Simulation summary

Compound & Symmetry & Case & Theory & Remark & Result & observed \\
\hline
WRhIr & P21/m & - & DFT-r2SCAN & - & ratio of absorption cross-section to particle volume for a small sphere suspended in water at wavelengths of 400 to 700 nm 6.7 μm²/μm³; ratio of absorption cross-section to particle volume for a small sphere suspended in water at wavelengths of 700 to 1350 nm 3.1 μm²/μm³ & - \\
hafnon (hafnium silicate) & - & - & DFT-r2SCAN & - & Hf-projected mean phonon frequency 169 cm^-1; Si-projected mean phonon frequency 605 cm^-1; O-projected mean phonon frequency 517 cm^-1 & - \\
BaYCuFeO₅ & P4mm, tetragonal & at 300 kelvin & r²SCAN+U & - & third-order force as a percentage of the second-order force for classical thermal displacements 18; four-phonon share of heat-carrying phonon scattering in per cent 6; percentage contribution of tunneling to thermal conductivity 7 & - \\
wurtz-kesterite Ag₂FeSiS₄ & - & - & r²SCAN and HSE06 & signs depend on the cell's orientation & piezoelectric tensor component e31 0.08 C m⁻²; piezoelectric tensor component e32 -0.07 C m⁻²; piezoelectric tensor component e33 -0.03 C m⁻²; piezoelectric tensor component e35 0.16 C m⁻² & - \\
ZrCrSi & Pnma & - & DFT-r2SCAN & - & atomic volume 16 Å3/atom & - \\
MnSe(100) [Fm3̄m] on Na₃PaF₈(001) [I4/mmm] & - & - & r²SCAN+rVV10 with HSE06 band edges & - & valence band offset Ev(MnSe) − Ev(Na₃PaF₈) 5.05 eV; conduction band offset Ec(MnSe) − Ec(Na₃PaF₈) 0.94 eV & - \\
Cu₂AuZn₂ & C2/m, monoclinic & - & DFT-r2SCAN & - & NN Cu–Zn separation 2.59 Å; NN Au–Zn separation 2.64 Å & - \\
CaAl2Te4 & P4/nbm & - & GW (G₀W₀@r²SCAN) & - & theoretical bandgap energy 2.5 eV & - \\
Hf₃SnO₈ & I4̄2m, tetragonal & (001)-plane biaxial strain: +3.6%, cell clamped out of plane & DFT-PBEsol & - & total energy per atom referenced to zero strain 48.58 meV atom⁻¹; avg. in-plane stress (+ = tension) 18.02 GPa & - \\
a-Sc₀.₆Al₀.₄O₁.₅/GaN interface & - & - & DFT-r2SCAN & a learned potential made the glass & dielectric layer mass density 3.34 g/cc; high-frequency dielectric constant of the insulator 3.52 & - \\
YNi3Al9 & R32 & (0001) surface, ending in 3 Al over 3 Ni & DFT-r2SCAN & - & work function φ 4.5 eV & - \\
Mg3NiAl3Ge2 & P-62m & - & DFT-r2SCAN & - & electron occupation of the 4p subshell per germanium atom 3.7; occupied Ge 4p band centre relative to EF -2.99 eV & - \\
Fr₂HgCl₄ & I4/mmm, tetragonal & - & r²SCAN+rVV10 & - & elastic constant C11 33.9 GPa; elastic constant C12 8.6 GPa; elastic constant C13 15.8 GPa; elastic constant C33 40.6 GPa; elastic constant C44 1.7 GPa; elastic constant C66 8.5 GPa & - \\
SrSn(010) [Cmcm]/TaC(100) [Fm3̄m] & - & - & r²SCAN+rVV10 & - & work of separation W_sep 0.97 J/m²; shortest film–substrate distance 2.82 Å; contact potential difference Φ(SrSn) − Φ(TaC) -1.46 eV & - \\
VS (vanadium monosulfide) & Cmcm, orthorhombic & (100) facet, S-terminated, with V beneath & DFT-r2SCAN & - & theoretical surface bandgap Eg 0.64 eV & - \\
2H-copper aluminum oxide & - & vacant Al site (Va_Al) & r²SCAN with HSE06 band edges & further charges may be stable & triple acceptor level (2−/3−) above Ev 1.32 eV; triple acceptor level (2−/3−) below Ec 2.17 eV & - \\
LaBiSe & I4/mmm, tetragonal & - & r²SCAN+rVV10 & - & ε1 at 633 nm 5.2; imaginary relative permittivity (2nk) at 633 nm 4.8 & - \\
Pd2CuGe & Cmcm & - & DFT-r2SCAN & - & ratio of absorption cross-section to particle volume for a small sphere suspended in water at wavelengths of 400 to 700 nm 20 μm²/μm³; ratio of absorption cross-section to particle volume for a small sphere suspended in water at wavelengths of 700 to 1350 nm 6.3 μm²/μm³ & - \\
Rh₃Sn & P6₃/mmc, hexagonal & - & DFT-r2SCAN & - & E_form -0.3 eV per atom & - \\
CdI2-type SiS2 & P-3m1 & W substituting for Si, 1 in 24 & rVV10 & - & net spin magnetic moment per cell 2 μB; maximum spin magnetic moment on a single atom 0.977 μB & - \\
Hf₃C₂F & P3̄m1, trigonal & - & DFT-PBEsol & - & atomic volume 13 Å3/atom & - \\
Na₂SO₄ (sodium sulfate) & Fd3̄m, cubic & - & DFT-r2SCAN & - & D_calc 3.01 g/cc; energy relative to competing phases 100 meV atom⁻¹; cohesive energy of the solid 4.22 eV per atom & Na2SO4 (Fddd): density 2.698 g/cm³ (given as specific gravity), cohesive energy 2877.2 kJ/mol (enthalpy of atomisation at 298.15 K) \\
AcCd2BiO6 & R3 & -3.6% biaxial strain in the (0001) plane, other dimensions held & DFT-r2SCAN & doubtful & harmonic average of the effective mass of holes over crystal directions 2.750 m0 & - \\
ZnWN₂ & P6₃/mmc, hexagonal & temperature: 300, grain: 50, mass of: W, mass: 96.0 & Boltzmann equation in r²SCAN, with W's mass set to 96 & - & orientationally averaged lattice thermal conductivity κ_lat with boundary scattering in 50 nm grains and the mass of one element changed (r²SCAN-BTE, T = 300 K) 11.37 W/(m K) & - \\
Cd3Hg2Se2Te3 & Cm & neutral Se vacancy (next to 1 Cd and 3 Hg), 30-atom cell, from the pure elements & MS-B86bl & doubtful: it includes the strain energy of another functional's geometry & formation energy 1.1 eV & - \\
Li₃Ir₂Ga₃ & R3m, rhombohedral & - & DFT-r2SCAN & - & DOS at EF 0.30 per eV per atom & - \\
Mn₂GeSe₅ & R3̄m, rhombohedral & - & r²SCAN+rVV10 & - & E_form -0.6 eV per atom & - \\
Mg3NBi & Pm-3m & - & DFT (LDA) & - & atomic volume 17 Å3/atom & - \\
BaGa₂O₄ (barium gallate) & C2, monoclinic & - & DFT-HSE06 & - & theoretical bandgap energy 4.8 eV & - \\
CaLaGa₃O₇ & Cmm2, orthorhombic & - & DFT-r2SCAN & - & electron effective mass m* 0.42 m0 & - \\
TlCaGeCl₅ & C2/c, monoclinic & - & r²SCAN+rVV10 & - & average QTAIM atomic volume of Tl 32.0 Å3; average QTAIM atomic volume of Ca 13.4 Å3; average QTAIM atomic volume of Ge 18.8 Å3; average QTAIM atomic volume of Cl 32.7 Å3 & - \\
wurtzite GaN & P63mc & Sc on Ga's site next to interstitial F & DFT-HSE06 & Sc_Ga–F_i(+1) can rearrange into a lower defect; Sc_Ga–F_i can rearrange into a lower defect; the host may rearrange around Sc_Ga–F_i(+1); F_i can rearrange into a lower defect & pair binding energy (EF at the VBM, positive = bound) 0.46 eV & - \\